{"formula": "C₁₂H₂₀BPSi", "sg": "P2₁, #4", "xc": "r2SCAN+rVV10", "electron density of states mass [m_e]": 4.2, "effective density of conduction states at 300 K [per cm³]": 2.2e+20, "distance to the next conduction band [eV]": 0.09, "hole mass [m_e]": 4.2, "hole density of states mass [m_e]": 4.0, "effective density of valence states at 300 K [per cm³]": 2e+20}
{"formula": "ErBa₂SbO₆", "sg": "Fm3̄m, #225", "xc": "r²SCAN", "electron density of states mass [m_e]": 0.40, "effective density of conduction states at 300 K [per cm³]": 6.3e+18, "distance to the next conduction band [eV]": 0.70, "hole mass [m_e]": 2.2, "hole density of states mass [m_e]": 7.2, "effective density of valence states at 300 K [per cm³]": 4.8e+20}